Simulation summary

With DFT-HSE06, we obtain for Ca2RuH6 (Fm-3m) a conventional cell volume of 371.0 Å³ and a number of formula units Z of 4.

Calculations on TiSi (Cmmm) with DFT (LDA) yield a unit cell volume of 55.10 Å³ and a number of atoms in the cell of 4.

With DFT-PBE, we obtain for LaSn (Cmcm) a conventional cell volume of 258.7 Å³, a number of formula units Z of 4 and a volume per atom of 32.34 Å³.

Calculations on MgCdHgZnS4 (Pm) with DFT-HSE06 yield a volume of the conventional unit cell of 187.2 Å³, a number of formula units Z of 1 and a volume per atom of 23.40 Å³.

Calculations on NaIrTe2 (P63/mmc) with DFT (LDA) yield a cell volume V (Z = 2) of 200.2 Å³.

Calculations on MoRu3RhAl3 (Amm2) with OFR2 yield a unit-cell volume of 216.9 Å³ and a number of atoms in the cell of 16.

With DFT-PBE, we obtain for Zn4S3O (P-43m) a conventional cell volume (8 atoms) of 143.6 Å³.

With DFT-PBEsol, we obtain for OsSi4P4 (P1) a unit cell volume of 150.0 Å³ and a number of formula units Z of 1.

With MACE-MPA-0 (machine-learned potential), we obtain for Cd2ZnSe2Te (Imm2) a volume of the conventional unit cell of 360.1 Å³ and a number of formula units Z of 2.

With DFT-r2SCAN, we obtain for MgHf2Zr3 (P4/mmm) a unit cell volume (Z = 1) of 138.0 Å³ and a volume per atom of 23.00 Å³.

Calculations on NiAl (R-3m) with optB88-vdW yield a unit cell volume (hexagonal axes) of 75.41 Å³ and a number of formula units Z of 3.

Calculations on WAs (P63/mmc) with MACE-MPA-0 (machine-learned potential) (remark: doubtful: it relaxed to a cell whose proportions differ from the given one's by over 8%) yield a cell volume V (8 atoms) of 129.0 Å³.

Calculations on Ta3W2Mo (P4/mmm) with SevenNet-l3i5 (machine-learned potential) yield a unit cell volume of 102.0 Å³ and a number of atoms in the cell of 6.

Calculations on Na3TbCl6 (P21/c) with r²SCAN+rVV10 yield a conventional cell volume (Z = 2) of 488.2 Å³.

With MACE-MPA-0 (machine-learned potential), we obtain for Ti4Al2CO (P-3m1) a unit cell volume (8 atoms) of 107.3 Å³.

Calculations on As2STe2 (P2/m) with SevenNet-0+D3(BJ) (machine-learned potential) yield a cell volume V (10 atoms) of 254.1 Å³.

With DFT-HSE06, we obtain for Sn2Sb2Te5 (P-3m1) a conventional cell volume (Z = 1) of 300.8 Å³ and a volume per atom of 33.42 Å³.

Calculations on Tl3Pb4Bi (Pmna) with r²SCAN+rVV10 yield a unit cell volume (16 atoms) of 482.7 Å³.

Calculations on TiSnSe4 (C2/m) with r²SCAN+D3(BJ) yield a volume of the conventional unit cell of 291.3 Å³, a number of atoms in the cell of 12 and a volume per atom of 24.27 Å³.

With DFT-r2SCAN, we obtain for Ca3Ag4Si3 (P4/mmm) a conventional cell volume of 221.0 Å³ and a number of atoms in the cell of 10.

Calculations on bcc aluminium with DFT-r2SCAN yield a unit cell volume (2 atoms) of 32.22 Å³.

With DFT-PBEsol, we obtain for Cd3In2O6 (R3m) a volume of the unit cell (hexagonal axes, 33 atoms) of 490.2 Å³ and a volume per atom of 14.85 Å³.

With DFT-PBEsol, we obtain for Zn3SnTe4 (I-42m) a unit cell volume of 505.4 Å³ and a number of atoms in the cell of 16.

Calculations on Ruddlesden-Popper SrLa2Al2O7 (I4/mmm) with DFT-r2SCAN yield a conventional cell volume of 289.7 Å³, a number of atoms in the cell of 24 and a volume per atom of 12.07 Å³.

Calculations on Hf4Zr2CO2 (C2/m) with vdW-DF3-opt1 yield a volume of the conventional unit cell of 278.3 Å³ and a number of atoms in the cell of 18.

Calculations on V8Al2C3N3 (P3m1) with DFT-PBE yield a cell volume (Z = 1) of 167.8 Å³.

With DFT-r2SCAN, we obtain for VPd (P4/mmm) a unit cell volume of 28.96 Å³ and a number of atoms in the cell of 2.

With DFT-r2SCAN, we obtain for elemental tin (Pmma) a conventional cell volume (10 atoms) of 374.9 Å³.

Calculations on NaAlZr2O6 (Pmm2) with DFT-PBEsol yield a unit cell volume (10 atoms) of 133.1 Å³.

With PET-OMat-S (machine-learned potential), we obtain for Ni2Cu2InBi (P-6m2) a unit cell volume (Z = 1) of 93.95 Å³.

With DFT-r2SCAN, we obtain for Mg3PI3 (Pm) a unit-cell volume of 242.8 Å³, a number of atoms in the cell of 7 and a volume per atom of 34.69 Å³.

Calculations on NaAuTe (P63/mmc) with DFT-PBEsol yield a unit cell volume of 156.3 Å³ and a number of formula units Z of 2.